Calculations on tetragonal Cu2ZnGaTe4 (I-42m, no. 121) (spin-orbit: if heavy) with the Boltzmann equation for a metal (r²SCAN, scaled by Ziman's formula, with PBEsol's spin-orbit correction) yield a phonon-limited resistivity at 77 K by Ziman's formula in r2SCAN, with any correction for spin-orbit coupling of 7.29 μΩ cm.